DFT results

Compound & Space group & Case & Functional & Remark & Result & observed \\
\hline
zircon-type YbPO$_{4}$ & - & - & r²SCAN & - & volume magnetization μ$_{0M}$ 0.17 T & - \\
ZrRu$_{3}$Ga$_{2}$ & P4/mmm & - & r²SCAN & - & unscreened Drude plasma frequency ħω_p 5.51 eV; unscreened plasma energy (minimum over polarisation directions) 5.13 eV; lowest plasmon energy 20.29 eV; solar-weighted absorptance of an optically thick sample 47 %; fraction of daylight transmitted by a 10-nm-thick film 26 %; hyperbolic bandwidth 0.00 eV & - \\
YAl$_{3}$O$_{6}$ & C2/c & at 300 K & r²SCAN & - & wavenumber below which vibrational modes carry 50% of the heat current 86 cm-1; wavenumber below which vibrational modes carry 90% of the heat current 303 cm-1 & - \\
beta-CoAl & - & +2.4% shear strain between [110] and [001] & r²SCAN & without LO-TO splitting & highest-frequency Γ mode without LO–TO splitting 366 cm-1 & - \\
BaAl$_{2}$Hf$_{2}$O$_{8}$ & P$\bar{3}$ & - & r²SCAN & doubtful: two programs disagree under PBEsol & ΔH$_{f}$ -3.45 eV atom⁻¹ & - \\
BaCuZn$_{2}$ (11$\bar{2}$0) & R$\bar{3}$m & 6.4 Å film & WC & - & γ$_{surf}$ 1.09 J/m^2 & - \\
Ca$_{5}$Ni$_{9}$P$_{7}$ & P$\bar{6}$ & - & r2SCAN+rVV10 & - & crystal elongation from the Wulff construction 1.46; flatness of the crystal's equilibrium form 1; largest {hkl} Wulff area fraction 53 %; weighted surface energy γ̄ (Wulff shape) 1.108 J/m^2; energy of formation for a particle 5 nanometres in size -0.712 eV atom⁻¹; equilibrium morphology sphericity 0.92 & - \\
KLiSb$_{2}$Cl$_{8}$ & P$\bar{1}$ & - & r2SCAN+rVV10 & - & magnitude of e²qQ/h at the Li site 0.113 MHz; highest NQR transition frequency for Li 0.062 MHz; V$_{zz}$ at the Sb nucleus -15.6 ×10²¹ V/m²; asymmetry parameter of the electric field gradient at Sb 0.63; magnitude of e²qQ/h at the Sb site 205 MHz; highest NQR transition frequency for Sb 57.6 MHz & - \\
brannerite-type CdV$_{2}$O$_{6}$ & - & substitutional Mo on the vanadium site & r2SCAN with HSE06 band edges & further charges may be stable & (0/+) CTL above the VBM 2.91 eV & - \\
PuBr3-type DyCl$_{3}$(001) grown on orthorhombic Al$_{2}$TiO$_{5}$(023) & - & - & r2SCAN+rVV10 & - & W$_{sep}$ 0.284 J/m^2; smallest cross-interface atomic separation 2.48 Å; interface dipole Δ 0.780 eV & - \\
HfZrO (30$\bar{2}$) & P2$_{1}$/c & - & r²SCAN & - & work function 3.18 eV & - \\
Hf$_{2}$Ir$_{5}$Ge & Pbam & - & r²SCAN & - & ΔH$_{f}$ -0.85 eV atom⁻¹ & - \\
TaRe$_{7}$Te$_{8}$Se$_{8}$Cl$_{32}$ & P1 & - & HSE06+D3 & - & ΔH$_{f}$ -0.69 eV atom⁻¹ & - \\
BaSi deposited on Si(001), with interfacial Se & - & - & r2SCAN with HSE06 band edges & this method failed its lab check & n-SBH 0.38 eV; p-SBH 0.74 eV & - \\
ErMoO4Cl & C2/m & S on Cl's site & r2SCAN with HSE06 band edges & - & zero-phonon transition energy for hole capture by the q = -1 defect 2.48 eV; Franck–Condon shift for hole capture at charge -1 0.84 eV; mean phonon energy E$_{ph}$ for capture of a hole by the -1 charge state 38 meV; lower limit on the Huang–Rhys factor for hole capture by a center of charge -1 22.2; emission peak energy for radiative hole capture in charge state -1 1.64 eV & - \\
Li$_{2}$ZnMn$_{3}$O$_{8}$ & P2$_{1}$3 & - & r²SCAN & - & net magnetization 0.64 Bohr magnetons per atom & LiZn0.5Mn1.5O4 (alloy, spinel): saturation moment per atom = 0.606 μB (4.2 K) \\